stannite Cu2CdSnSe4 [I-42m, tetragonal] by r2SCAN+rVV10 → cell volume 387.2 Å³, number of atoms in the cell 16, volume per atom 24.20 Å³
BaCaTiNbO6 [P4mm, tetragonal] by MACE-MPA-0 (machine-learned potential) → unit cell volume (Z = 1) 131.9 Å³, volume per atom 13.19 Å³
W-Fe compound WFe3 [P4/mmm, tetragonal] by MACE-MPA-0 (machine-learned potential) → conventional cell volume 50.52 Å³, number of atoms in the cell 4, volume per atom 12.63 Å³
Bi2O2Se [I4/mmm, tetragonal] by r2SCAN → unit cell volume 186.5 Å³, number of formula units Z 2